Simulation summary

r²SCAN+rVV10 gives a palmierite-type Ba3V2O8(01-15)/defect chalcopyrite ZnAl2Se4(100) junction a work of separation of 0.48 J/m2, a smallest cross-interface atomic separation of 1.77 angstrom and an interface dipole potential step ΔV of -0.78 eV. SevenNet-0 (machine-learned potential) predicts that orthorhombic In3GaP3As in No. 38 ((001) biaxial strain, ε = +2%) has a min. optical phonon freq. at Γ (imag. as negative) of 58.55 cm^-1. r²SCAN predicts that the tetragonal Ba11Sr4LaO16(100) surface in No. 139 has an E_surf of 0.40 J/m2. r²SCAN predicts that rhombohedral Ba(BF4)2 in No. 166 has an effective hole mass parallel to the ab plane of 8.1 mₑ and a hole effective mass along c of 6.4 mₑ. PBEsol+DMFT gives the point defect Mn_{Hf} in cubic Hf3N4 in No. 220 (with 16.7% manganese) a long-time d-shell moment in the paramagnet (maximum over sites) of 2.912 μB and a maximum equal-time d-shell moment of 3.172 μB. PET-OMat-S (machine-learned potential) gives WC-type NbN (uniaxially strained by -3% along [11-20], zero transverse strain) a min. optical phonon freq. at Γ (imag. as negative) of 535.7 cm^-1. r²SCAN gives Ta3W2Pd in P4/mmm (remark: metallic, and in good metals electrons carry most of the heat) a K/G of 3.78, a longitudinal sound velocity of 4.38 km/s, a transverse sound velocity of 1.94 km/s, an average sound velocity of 2.19 km/s, a T_Debye of 254 K and a κL,min of 0.70 W m⁻¹ K⁻¹. r²SCAN+rVV10 predicts that a-Ta–Ba–Zr–Ge–O (19.6 at.% Ta, 4.7 at.% Ba, 4.1 at.% Zr, 3.2 at.% Ge and 68.4 at.% O) (remark: a learned potential made the glass; this method failed its lab check; its conductivities tend to be low) has a harmonic (Allen-Feldman) thermal conductivity at 600 K of 0.738 W m⁻¹ K⁻¹.